## CaCoxMg1−xSi2O6 (x = 0.25) (C2/c), disordered solid solution
r2SCAN+U results
enthalpy of mixing: -0.1 meV atom⁻¹
enthalpic interaction parameter: -0.004 eV per shared site
crystallographic density Dx: 3.39 g cm⁻³
relative volume deviation from Vegard's law: 0.0 %

## MoxZr1−xS2 (x = 0.95) (R3m), disordered solid solution
r2SCAN+rVV10 results
enthalpy of mixing: 14.3 meV atom⁻¹
enthalpic interaction parameter: 0.901 eV per shared site
crystallographic density Dx: 4.89 g cm⁻³
relative volume deviation from Vegard's law: -0.9 %